crystal & symmetry & case & method & density of electronic states g(E) within roughly 0.4 eV on either side of the Fermi level [states/eV per atom] \\
\hline
Cu1 Pt1 & I4$_1$/amd, No. 141 & v$_\text{Pt}^{×}$ center, 32-atom supercell & r²SCAN & 0.775 \\
Ag2 Ni1 Zn5 & I4/mmm, No. 139 & - & GGA-PBEsol & 0.276 \\